crystal; space group; functional; formation energy per atom [eV atom⁻¹]; experiment
monoclinic C26H20N2O4Te4; C2/c, monoclinic; rVV10; -0.10; -
tetragonal Hf2Pd9Au; P4/mmm, tetragonal; r2SCAN; -0.65; -
tetragonal Y4ScSe4; I4/m, tetragonal; r2SCAN; -1.71; -
monoclinic TlSmW2O8; C2/c, monoclinic; r2SCAN; -2.58; -
orthorhombic Sc2BiSbO8; Immm, orthorhombic; LDA; -2.53; -
TlRuO4; P21/c; r2SCAN; -0.91; -
trigonal KTlPuBr6; P-31c, trigonal; r²SCAN+rVV10; -1.53; -
monoclinic Y2W2O7; C2/m, monoclinic; r²SCAN+U; -2.94; -
tetragonal PdAlCrO6; P42nm, tetragonal; r2SCAN; -1.76; -
Co3Cu2Pd2Ni; P-4m2; MACE-MPA-0 (machine-learned potential); 0.10; -
hexagonal germanium monosulfide; P63mc, hexagonal; r²SCAN+rVV10; -0.21; GeS (Pnma): formation enthalpy = -69 kJ/mol (298 K)
triclinic C15H17N3O; P-1, triclinic; r²SCAN+rVV10; -0.10; -